Calculated properties

Q: What does r2SCAN with HSE06 band edges give for substitutional silicon on the aluminum site in chalcopyrite CuAlSe2 (remark: further charges may be stable)?
A: The transition level above valence band (+1/-1) is 1.77 eV and the transition level below conduction band (+1/-1) is 0.51 eV.